Calculated properties

With r2SCAN, we obtain for CoFe2Mn (space group I4/mmm, #139) a conventional cell volume of 93.92 Å³ and a number of formula units Z of 2.
With vdW-DF2, we obtain for PbSnS2 (space group Pmc21) a cell volume (Z = 2) of 238.4 Å³.
With MS-B86bl, we obtain for HfO4Pt (space group Cmmm, #65) a unit cell volume (12 atoms) of 142.2 Å³.
Calculations on CClN (space group I4mm, #107) with BLYP+D3 (remark: doubtful: it relaxed to a cell whose proportions differ from the given one's by over 8%) yield a unit cell volume of 130.8 Å³, a number of formula units Z of 2 and a volume per atom of 21.80 Å³.
With r2SCAN, we obtain for CaSiO3 (space group P21/c) a unit cell volume (40 atoms) of 490.8 Å³.
With r²SCAN+rVV10, we obtain for LiSe3TeTl (space group Cmcm, #63) a unit cell volume of 599.5 Å³ and a number of atoms in the cell of 24.
Calculations on CoO3Rh (space group Pna21, #33) with r2SCAN yield a conventional cell volume (20 atoms) of 183.0 Å³.
With r²SCAN+rVV10, we obtain for Cl6LaSnTl (space group P3, #143) a cell volume (Z = 1) of 234.4 Å³ and a volume per atom of 26.04 Å³.
With HSE06, we obtain for Co4AgNi (space group P-6m2) a unit cell volume (6 atoms) of 79.64 Å³.
With r2SCAN, we obtain for A-site-ordered perovskite CaCu3O12V4 a cell volume (40 atoms) of 383.2 Å³ and a volume per atom of 9.580 Å³.
With optPBE-vdW, we obtain for MgAgGaS3 (space group Cm) a volume of the unit cell (Z = 2) of 272.2 Å³.
With PBEsol, we obtain for Fe3Ge4Mn4Ni (space group Imm2, #44) a cell volume V of 282.0 Å³, a number of formula units Z of 2 and a volume per atom of 11.75 Å³.
With MACE-MPA-0 (machine-learned potential), we obtain for As2AuCuSr4 (space group P4/mmm, #123) a conventional cell volume (8 atoms) of 222.9 Å³ and a volume per atom of 27.86 Å³.
With LDA, we obtain for rock-salt InSb (space group Fm-3m, #225) a volume of the unit cell (Z = 4) of 211.5 Å³.
With HSE06+D3, we obtain for zinc-blende BeS (space group F-43m) a volume of the conventional unit cell (8 atoms) of 110.5 Å³.
With PBEsol, we obtain for HfO4Zr (space group P-4m2, #115) a volume of the conventional unit cell of 66.12 Å³, a number of formula units Z of 1 and a volume per atom of 11.02 Å³.